Simulation summary

r²SCAN with HSE06 band edges gives PtSn2 on AlSb(001) (remark: this method failed its lab check) an electron barrier of 0.80 eV and a hole barrier of 0.78 eV. PBE0 gives Sr on Hf's site next to Ta on Hf's site in HfO2 (Pca21) (remark: some electrons of Sr_Hf–Ta_Hf(-5) may be the host's own; Sr_Hf–Ta_Hf(-5) may not be converged; some electrons of Sr_Hf–Ta_Hf(-6) may be the host's own; Sr_Hf–Ta_Hf(-6) may not be converged) a transition level above valence band (-5/-6) of 6.32 eV.